Simulation summary

crystal & method & remark & result \\
\hline
I-42d CdSnAs2(110) on F-43m InP(110) & r²SCAN+rVV10 & - & work of interfacial separation 1.48 J/m2; closest atomic contact across the interface 2.51 Å; interface dipole Δ -0.0509 eV \\
Rh(111) on a FeSi-type CoSi(110) substrate & r²SCAN+rVV10 & this method failed its lab check & work of separation (WoS) 4.26 J/m2; interfacial work of adhesion (bounded above by 2γ of the metal) 4.26 J/m2; contact angle 54 ° \\
tetragonal ZrO$_{2}$(101) grown on rhombohedral MoS$_{2}$(0001) & r²SCAN+rVV10 & - & work of interfacial separation 0.355 J/m2; closest atomic contact across the interface 2.92 Å; interface dipole Δ -0.000252 eV \\
cubic Au(100) grown on tetragonal BaHI(001) & r²SCAN+rVV10 & this method failed a lab check: work of separation & work of interfacial separation 0.524 J/m2 \\
Fm-3m MgO(100) on F-43m AlSb(110) & r²SCAN+rVV10 & - & work of interfacial separation 0.441 J/m2; closest atomic contact across the interface 1.82 Å; interface dipole Δ -2.10 eV \\
P-4m2 AlInP2(100) [zincblende (110)] on Fm-3m CaF2(110) & r²SCAN+rVV10 & - & work of interfacial separation 1.19 J/m2; closest atomic contact across the interface 1.81 Å; interface dipole Δ 3.24 eV \\
monoclinic La$_{2}$SiO$_{5}$(010) grown on cubic PbTe(100) & r²SCAN+rVV10 & - & work of interfacial separation 0.53 J/m2; closest atomic contact across the interface 2.29 Å; interface dipole Δ -0.31 eV \\
Pm-3m TiRe(100) on I4/mmm La2O2Te(101) & r²SCAN+rVV10 & this method failed a lab check: work of separation & work of interfacial separation 1.66 J/m2 \\
monoclinic Nb$_{2}$Se$_{3}$(10-1) grown on cubic Ta(100) & r²SCAN+rVV10 & - & work of interfacial separation 2.28 J/m2; closest atomic contact across the interface 2.55 Å; work function difference (Nb$_{2}$Se$_{3}$ minus Ta) 0.852 eV \\
R-3m RbNdS2(10-14) on P42/mnm SnO2(101) & r²SCAN+rVV10 & - & work of interfacial separation 0.933 J/m2; closest atomic contact across the interface 2.42 Å; interface dipole Δ -1.64 eV \\
bilayer TaCoTe$_{3}$ & r²SCAN+rVV10 & this method failed a lab check: work of separation & interlayer separation energy 0.327 J/m2 \\
Cu$_{3}$Au(111) on a CuAl2-type Ni$_{2}$B(101) substrate & r²SCAN+rVV10 & - & work of separation (WoS) 3.35 J/m2; interfacial work of adhesion (bounded above by 2γ of the metal) 3.26 J/m2; contact angle 0 °; separation between the metal and substrate slabs 1.76 Å \\
cubic BAs(110) grown on monoclinic Nb$_{2}$O$_{5}$(001) & r²SCAN+rVV10 & - & work of interfacial separation 0.95 J/m2; closest atomic contact across the interface 1.42 Å; interface dipole Δ -0.23 eV \\
hexagonal CdSe(10-10) grown on tetragonal Sr$_{3}$SiO$_{5}$(101) & r²SCAN+rVV10 & - & work of interfacial separation 0.89 J/m2; closest atomic contact across the interface 2.11 Å; interface dipole Δ 1.72 eV \\
hexagonal Ti$_{3}$Al(0001) grown on rhombohedral Ga$_{2}$O$_{3}$(0001) & r²SCAN+rVV10 & this method failed a lab check: work of separation & work of interfacial separation 2.41 J/m2 \\
Zr(0001) on a fluorite-type ThO$_{2}$(111) substrate & r²SCAN+rVV10 & this method failed a lab check: a work of adhesion's change between two substrates & work of separation (WoS) 1.57 J/m2; interfacial work of adhesion (bounded above by 2γ of the metal) 1.57 J/m2; contact angle 101 ° \\